DFT results

Q: What does r2SCAN+rVV10, harmonic give for AgRb3Cs2Sb2 (R-3m, no. 166)?
A: The r²SCAN-calculated S_vib at 298 K is 453.6 J/(mol K), the lowest cell-doubling phonon frequency (r2SCAN, negative if imaginary) is 3 cm-1, the highest q = 0 phonon frequency from the analytic part of the r2SCAN dynamical matrix is 195 cm-1, the phonon DOS centroid (r2SCAN) is 67 cm-1, the vibrational zero-point energy at the r²SCAN level is 12.4 meV atom⁻¹ and the high-to-low edge ratio of the lowest-lying vibrational band gap at the r2SCAN level (1 if no gap opens) is 1.21.

Task: estimate the r2SCAN, harmonic result for LiNiH3 (Pm-3m).
Answer: r²SCAN-calculated S_vib at 298 K 60.5 J/(mol K), lowest cell-doubling phonon frequency (r2SCAN, negative if imaginary) 135 cm-1, highest q = 0 phonon frequency from the analytic part of the r2SCAN dynamical matrix 1735 cm-1, phonon DOS centroid (r2SCAN) 698 cm-1, vibrational zero-point energy at the r²SCAN level 129.9 meV atom⁻¹ and r2SCAN most negative phonon frequency (0 if no imaginary modes) 0 cm-1

Task: estimate the r2SCAN, harmonic result for Sc2NiAs (Amm2).
Answer: r²SCAN-calculated S_vib at 298 K 124.4 J/(mol K), lowest cell-doubling phonon frequency (r2SCAN, negative if imaginary) 36 cm-1, highest q = 0 phonon frequency from the analytic part of the r2SCAN dynamical matrix 257 cm-1, phonon DOS centroid (r2SCAN) 177 cm-1, vibrational zero-point energy at the r²SCAN level 32.9 meV atom⁻¹ and r2SCAN most negative phonon frequency (0 if no imaginary modes) 0 cm-1

Task: estimate the r2SCAN, harmonic result for AlAuYb (Pnma, no. 62).
Answer: r²SCAN-calculated S_vib at 298 K 122.4 J/(mol K), lowest cell-doubling phonon frequency (r2SCAN, negative if imaginary) 29 cm-1, highest q = 0 phonon frequency from the analytic part of the r2SCAN dynamical matrix 274 cm-1, phonon DOS centroid (r2SCAN) 135 cm-1, vibrational zero-point energy at the r²SCAN level 25.0 meV atom⁻¹ and r2SCAN most negative phonon frequency (0 if no imaginary modes) 0 cm-1

Q: What does r2SCAN, harmonic give for CaSrSi (Pnma, no. 62)?
A: The r²SCAN-calculated S_vib at 298 K is 107.7 J/(mol K), the lowest cell-doubling phonon frequency (r2SCAN, negative if imaginary) is 50 cm-1, the highest q = 0 phonon frequency from the analytic part of the r2SCAN dynamical matrix is 245 cm-1, the phonon DOS centroid (r2SCAN) is 152 cm-1, the vibrational zero-point energy at the r²SCAN level is 28.2 meV atom⁻¹ and the r2SCAN most negative phonon frequency (0 if no imaginary modes) is 0 cm-1.

Q: What does r2SCAN, harmonic give for KLiTe (P4/nmm)?
A: The r²SCAN-calculated S_vib at 298 K is 114.3 J/(mol K), the lowest cell-doubling phonon frequency (r2SCAN, negative if imaginary) is 28 cm-1, the highest q = 0 phonon frequency from the analytic part of the r2SCAN dynamical matrix is 332 cm-1, the phonon DOS centroid (r2SCAN) is 153 cm-1, the vibrational zero-point energy at the r²SCAN level is 28.5 meV atom⁻¹ and the r2SCAN most negative phonon frequency (0 if no imaginary modes) is 0 cm-1.

Q: What does r2SCAN, harmonic give for B2 SrS?
A: The r²SCAN-calculated S_vib at 298 K is 77.2 J/(mol K), the lowest cell-doubling phonon frequency (r2SCAN, negative if imaginary) is 14 cm-1, the highest q = 0 phonon frequency from the analytic part of the r2SCAN dynamical matrix is 125 cm-1, the phonon DOS centroid (r2SCAN) is 140 cm-1, the vibrational zero-point energy at the r²SCAN level is 26.0 meV atom⁻¹ and the r2SCAN most negative phonon frequency (0 if no imaginary modes) is 0 cm-1.
Measurements on SrS (Fm-3m) find a zone-centre TO phonon of 185 cm⁻¹. Measurements on SrS (cubic, Fm-3m) find a standard entropy of 68 J/(mol K).

Q: What does r2SCAN+rVV10, harmonic give for Bi2Mg2Ba (P-3m1, no. 164)?
A: The r²SCAN-calculated S_vib at 298 K is 212.0 J/(mol K), the lowest cell-doubling phonon frequency (r2SCAN, negative if imaginary) is 35 cm-1, the highest q = 0 phonon frequency from the analytic part of the r2SCAN dynamical matrix is 234 cm-1, the phonon DOS centroid (r2SCAN) is 125 cm-1, the vibrational zero-point energy at the r²SCAN level is 23.2 meV atom⁻¹ and the high-to-low edge ratio of the lowest-lying vibrational band gap at the r2SCAN level (1 if no gap opens) is 1.5.